{"formula": "rhombohedral K3Cu3P2", "sg": "R-3m", "case": "carriers: electrons", "xc": "full matrix elements in PBEsol, on HSE06's bands", "electron mobility from full matrix elements [cm²/(V s)]": 83}
{"formula": "hexagonal NaTaSe2", "sg": "P63/mmc", "case": "carriers: electrons", "xc": "full matrix elements in PBEsol, on HSE06's bands", "electron mobility from full matrix elements [cm²/(V s)]": 160}